r²SCAN+rVV10 predicts that the cubic NaCs2SbF6(210) surface [Fm-3m, cubic] (remark: perhaps lowered by a distortion) has a surface energy σ of 0.25 J/m².
DD-RSH-CAM gives Sb incorporated on the Te sublattice in monoclinic ordered AgTe0.5S1.5 [Cc, monoclinic] a (+/-) level relative to the valence band maximum of 0.64 eV and a (+/-) level's depth below the conduction band minimum of 1.94 eV.
r²SCAN with HSE06 band edges predicts that C on O's site in monazite-type BiPO4 [P21/c] (site 4e at 0.35 0.6 0.04, in the growth that favours it most) (remark: further charges may be stable) has a formation energy (charge +4, Fermi level at VBM) of -6.27 eV, a formation energy (charge +3, Fermi level at VBM) of -3.08 eV, a formation energy (charge +2, Fermi level at VBM) of -0.59 eV, a formation energy (charge +1, Fermi level at VBM) of 1.67 eV, a formation energy (charge 0, Fermi level at VBM) of 4.12 eV and a formation energy (charge -1, Fermi level at VBM) of 6.86 eV.
r2SCAN meta-GGA predicts that the complex formed by Be incorporated on the Ga sublattice and F incorporated on the O sublattice in monoclinic Ga2O3 has a (+/0) level relative to the valence band maximum of -0.19 eV.